First-principles data

| crystal | symmetry | functional | result |
|---|---|---|---|
| RbYPuCl₆ | P-31c | r²SCAN+U | magnetic moment per atom 0.67 Bohr magnetons per atom |
| Al0.375Ga0.625As0.6875P0.3125/GaAs on GaAs(110) | - | HSE06 + spin-orbit coupling | conduction-band offset (GaAs minus Al₀.₃₇₅Ga₀.₆₂₅As₀.₆₈₇₅P₀.₃₁₂₅) -0.323 eV; valence-band offset (Al₀.₃₇₅Ga₀.₆₂₅As₀.₆₈₇₅P₀.₃₁₂₅ minus GaAs) -0.318 eV; calculated bandgap of Al₀.₃₇₅Ga₀.₆₂₅As₀.₆₈₇₅P₀.₃₁₂₅ 1.945 eV; calculated bandgap of GaAs 1.304 eV |
| CdZn₂SSe₂ | Imm2 | HSE06 | calculated energy gap 2.25 eV |
| BiMnO(BO₃) | Pnma | r²SCAN+U | calculated smallest direct band-gap energy E_g,dir 2.08 eV; calculated E_g (with SOC) 1.59 eV |